cubic CdMn₇In₁₆O₃₂ (cadmium manganese indium oxide) [No. 215], temperature: 300, grain: 50, mass of: Cd, mass: 54.9
functional: Boltzmann equation in r²SCAN+U, with Cd's mass set to 54.9
remark: without scattering by spins
directionally averaged κL at 300 K from the r2SCAN+U phonon BTE with one element's mass altered: 18.97 W/(m·K)
phonon thermal conductivity κph in the best heat-conducting direction at 300 K with the mass of one atomic species altered (Boltzmann transport, r2SCAN with a Hubbard U correction): 18.97 W/(m·K)
smallest principal value of the lattice thermal conductivity tensor at 300 K from the Boltzmann transport equation with r²SCAN+U and a modified mass for one element: 18.97 W/(m·K)
κL,max/κL,min at 300 K with the mass of one element modified (r²SCAN+U, BTE): 1.00
isotopically pure κ_lat at 300 K (orientational average, phonon BTE, r²SCAN+U, mass substitution on one element): 18.99 W/(m·K)
lattice thermal conductivity along the a axis at 300 K from the Boltzmann transport equation using r²SCAN+U, with the mass of one element altered: 18.97 W/(m·K)